Calculated properties

Within r2SCAN meta-GGA, the 189Os Mössbauer spectrum of LuOsO4 (P-1) is found to have a mean isomer shift against a source of ¹⁸⁹Ir of -0.02 mm/s.